First-principles data

Crystal; Space group; System; Method; Remark; V/N [Å³ per atom]
TiCoGe; P-62m; +3.6% isotropic strain within the (0001) plane; r2SCAN; doubtful; 13.8
V15Mn; Cmmm; -; r2SCAN; -; 13.2